DFT results

* Nb10Ge6P (space group P-31m): r2SCAN conventional cell volume (17 atoms) 280.5 Å³, volume per atom 16.50 Å³
* Ag$_2$GeS$_2$Se (space group Cmc2$_1$): PET-OMat-S (machine-learned potential) conventional cell volume 579.8 Å³, number of formula units Z 4
* La$_2$ZnCu (space group Amm2): r²SCAN+D3(BJ)-ATM+SOC conventional cell volume (8 atoms) 202.3 Å³
* Fe$_2$Co$_5$ (space group C2/m): EAM (force field) conventional cell volume (Z = 2) 157.2 Å³
* YScInN$_3$ (space group Imm2): PET-MAD-S 1.6 (machine-learned potential) conventional cell volume (Z = 2) 154.7 Å³
* Pb$_2$AlTaO$_6$ (space group R$\bar{3}$): rev-vdW-DF2 conventional cell volume (hexagonal axes, 60 atoms) 936.9 Å³
* Ta$_4$Rh$_5$Ga (space group Pmmm): r2SCAN conventional cell volume 153.1 Å³, number of atoms in the cell 10
* CN$_2$S$_2$Cl$_2$ (space group Pbca): rev-vdW-DF2 conventional cell volume 1068 Å³, number of formula units Z 8
* Mg3Hf2In3 (space group P4/mmm): r2SCAN conventional cell volume 175.8 Å³, number of formula units Z 1
* MoRuP (space group P$\bar{6}$2m): PET-OMat-S (machine-learned potential) conventional cell volume 123.4 Å³, number of atoms in the cell 9
* disulfur dinitride (space group P2$_1$/c): rev-vdW-DF2 conventional cell volume (Z = 2) 129.9 Å³
* Hf$_3$SiNb$_2$N$_6$ (space group P$\bar{3}$m1): PBEsol conventional cell volume (Z = 1) 126.3 Å³, volume per atom 10.53 Å³